Calculated properties

formula; space group; theory; result
niobium vanadium sulfide (NbV₂S); Cmcm; r2SCAN meta-GGA; "interband contribution to ε2 at 3 eV 20; interband contribution to ε2 at 5 eV 10"
Sc3ZrSi8; Pmm2; r2SCAN meta-GGA; "interband contribution to ε2 at 0.5 eV 50; interband contribution to ε2 at 0.75 eV 34; interband contribution to ε2 at 1 eV 26; interband contribution to ε2 at 1.25 eV 24; interband contribution to ε2 at 1.5 eV 23; interband contribution to ε2 at 2 eV 23"
magnesium gold oxide (MgAuO₂); Cmmm; r2SCAN meta-GGA; "interband contribution to ε2 at 3 eV 3.5; interband contribution to ε2 at 5 eV 5.7"
lanthanum zinc tin germanide (La₂Zn₄SnGe₃); P-4m2; r2SCAN meta-GGA; "interband contribution to ε2 at 3 eV 19; interband contribution to ε2 at 5 eV 6.2"
Y-Pt-Al compound YPt₂Al₃; P6/mmm; r2SCAN meta-GGA; "interband contribution to ε2 at 3 eV 7.6; interband contribution to ε2 at 5 eV 8.0"
BaAg; Pnma; r2SCAN meta-GGA; "interband contribution to ε2 at 0.5 eV 49; interband contribution to ε2 at 0.75 eV 39; interband contribution to ε2 at 1 eV 32; interband contribution to ε2 at 1.25 eV 21; interband contribution to ε2 at 1.5 eV 15; interband contribution to ε2 at 2 eV 9.4"
Pt-Cd-Sn compound Pt₆CdSn; P4/mmm; r2SCAN meta-GGA; "interband contribution to ε2 at 0.5 eV 34; interband contribution to ε2 at 0.75 eV 41; interband contribution to ε2 at 1 eV 35; interband contribution to ε2 at 1.25 eV 24; interband contribution to ε2 at 1.5 eV 35; interband contribution to ε2 at 2 eV 38"
Ba-Ag-In-Bi compound BaAgInBi₂; I-4m2; r²SCAN+rVV10; "interband contribution to ε2 at 3 eV 18; interband contribution to ε2 at 5 eV 6.1"
Y-Ni-Zn compound YNi₄Zn; F-43m; r2SCAN meta-GGA; "interband contribution to ε2 at 0.5 eV 56; interband contribution to ε2 at 0.75 eV 81; interband contribution to ε2 at 1 eV 46; interband contribution to ε2 at 1.25 eV 39; interband contribution to ε2 at 1.5 eV 36; interband contribution to ε2 at 2 eV 18"
Mg3NiRh2Zn3; P-62m; r2SCAN meta-GGA; "interband contribution to ε2 at 0.5 eV 88; interband contribution to ε2 at 0.75 eV 48; interband contribution to ε2 at 1 eV 34; interband contribution to ε2 at 1.25 eV 25; interband contribution to ε2 at 1.5 eV 22; interband contribution to ε2 at 2 eV 15"
ordered Sr₂Cd₀.₅Zn₀.₅; P4/mmm; r2SCAN meta-GGA; "interband contribution to ε2 at 0.5 eV 48; interband contribution to ε2 at 0.75 eV 31; interband contribution to ε2 at 1 eV 17; interband contribution to ε2 at 1.25 eV 15; interband contribution to ε2 at 1.5 eV 15; interband contribution to ε2 at 2 eV 6.0"
VMnNi2; P4/mmm; r2SCAN meta-GGA; "interband contribution to ε2 at 3 eV 23; interband contribution to ε2 at 5 eV 8.3"
lanthanum ytterbium sulfide (LaYbS₃); Cmcm; r2SCAN meta-GGA; "interband contribution to ε2 at 3 eV 1.7; interband contribution to ε2 at 5 eV 7.7"
rock-salt YTe; Fm-3m; r²SCAN+rVV10; "interband contribution to ε2 at 3 eV 1.6; interband contribution to ε2 at 5 eV 8.9"
gallium osmium oxide (GaOsO₄); I4₁md; r2SCAN meta-GGA; "interband contribution to ε2 at 3 eV 2.5; interband contribution to ε2 at 5 eV 2.5"
titanium copper indium carbide (Ti₄CuInC₂); P-6m2; r2SCAN meta-GGA; "interband contribution to ε2 at 3 eV 16; interband contribution to ε2 at 5 eV 10"